{"formula": "Sr2BiNbO6", "sg": "Pmm2", "xc": "MACE-MPA-0 (machine-learned potential)", "volume of the unit cell (10 atoms) [Å³]": 175.3}
{"formula": "rock-salt germanium(II) selenide", "xc": "LDA", "volume of the unit cell (8 atoms) [Å³]": 167.7, "volume per atom [Å³]": 20.96}
{"formula": "MnPS", "sg": "Pmn21", "xc": "r2SCAN", "volume of the unit cell (Z = 2) [Å³]": 104.4}
{"formula": "AgBi2", "sg": "R-3m", "xc": "PBE", "volume of the unit cell (hexagonal axes) [Å³]": 247.4, "number of formula units Z": 3}
{"formula": "trigonal Na3TbICl5", "sg": "P3c1", "xc": "r2SCAN+rVV10", "volume of the unit cell [Å³]": 1618, "number of atoms in the cell": 60}
{"formula": "monoclinic TaMo2C2", "sg": "C2/m", "xc": "HSE12", "volume of the unit cell (Z = 2) [Å³]": 117.1}
{"formula": "rhombohedral AgCuAl3", "sg": "R3m", "xc": "PBE", "volume of the unit cell (hexagonal axes, 15 atoms) [Å³]": 236.2, "volume per atom [Å³]": 15.75}
{"formula": "MnCo10Al9", "sg": "P21/m", "xc": "r2SCAN", "volume of the unit cell (40 atoms) [Å³]": 456.0, "volume per atom [Å³]": 11.40}
{"formula": "trigonal SrZrSO6", "sg": "P312", "xc": "PBEsol", "volume of the unit cell (Z = 1) [Å³]": 116.6, "volume per atom [Å³]": 12.95}
{"formula": "cubic BaSrSn", "sg": "F-43m", "xc": "PBEsol", "volume of the unit cell (12 atoms) [Å³]": 535.1}
{"formula": "hexagonal Ru2Cu3Al3", "sg": "P-6m2", "xc": "PBE", "volume of the unit cell [Å³]": 116.9, "number of atoms in the cell": 8, "volume per atom [Å³]": 14.61}
{"formula": "cubic Ca4Ni", "sg": "Pm-3m", "xc": "PBEsol", "volume of the unit cell [Å³]": 165.9, "number of atoms in the cell": 5, "volume per atom [Å³]": 33.17}
{"formula": "rhombohedral Tl3SeF", "sg": "R3c", "xc": "vdW-DF-cx", "volume of the unit cell (hexagonal axes) [Å³]": 824.1, "number of formula units Z": 6, "volume per atom [Å³]": 27.47}
{"formula": "TlCuCd2Sb2S6", "sg": "I-42m", "xc": "r2SCAN", "volume of the unit cell (48 atoms) [Å³]": 1215}
{"formula": "tetragonal K2Hf4Sb4ON", "sg": "P4/mmm", "xc": "r2SCAN", "volume of the unit cell [Å³]": 308.8, "number of formula units Z": 1}
{"formula": "tetragonal SrCaMg4Ag8", "sg": "P4/mmm", "xc": "PBEsol", "volume of the unit cell [Å³]": 282.8, "number of atoms in the cell": 14, "volume per atom [Å³]": 20.20}
{"formula": "tetragonal LaZnGa3", "sg": "I4mm", "xc": "PET-OMAD-S (machine-learned potential)", "volume of the unit cell (Z = 2) [Å³]": 191.5}
{"formula": "monoclinic BaPbCo2Fe2F12", "sg": "Cc", "xc": "HSE06", "volume of the unit cell (Z = 4) [Å³]": 1099}
{"formula": "tetragonal CrNi2Pd", "sg": "P4/mmm", "xc": "vdW-DF-cx", "volume of the unit cell (Z = 1) [Å³]": 47.78, "volume per atom [Å³]": 11.95}
{"formula": "4H-SiC", "sg": "P63mc", "xc": "GFN1-xTB (tight binding)", "volume of the unit cell (Z = 4) [Å³]": 90.36}
{"formula": "monoclinic CdPbHg4Se2Te4", "sg": "C2", "xc": "r2SCAN", "volume of the unit cell [Å³]": 777.9, "number of atoms in the cell": 24}
{"formula": "monoclinic CoAl2Br8", "sg": "C2/m", "xc": "r2SCAN+U+rVV10", "volume of the unit cell (Z = 2) [Å³]": 657.6}
{"formula": "Sc3PdN", "sg": "I4/mcm", "xc": "PBEsol", "volume of the unit cell [Å³]": 323.7, "number of formula units Z": 4}
{"formula": "monoclinic MgLi2SiSeS3", "sg": "Cm", "xc": "PBEsol", "volume of the unit cell (16 atoms) [Å³]": 328.1}